| Formula | Symmetry | Case | Method | Result |
|---|---|---|---|---|
| SnAg₂Se₂S | Cmc2₁, #36 | - | r2SCAN meta-GGA | density 5.46 g/cm³; energy above competing phases 17 meV/atom; cohesive energy 3.13 eV/atom |
| BaPbF6 | R-3 | (11-20) surface, 3.7 Å film | PBEsol+D3(BJ) | surface electron affinity 5.3 eV |